First-principles data

At the r²SCAN level, Ag$_{5}$BiSe$_{4}$ in Immm, orthorhombic shows a calculated E$_{g}$^dir (with SOC) of 0.28 eV.
At the r²SCAN+U shifted to the HSE06 gap level, PbCdNiF$_{6}$ in P$\bar{3}$1c, trigonal shows a n(0) of 1.63, an electronic contribution to the dielectric constant of 2.65, an index of refraction at 589 nm of 1.65, a Δn (long-wavelength limit) of 0.010, an optical birefringence at 589 nm of 0.010 and an Abbe number (ν$_{d}$) of 41.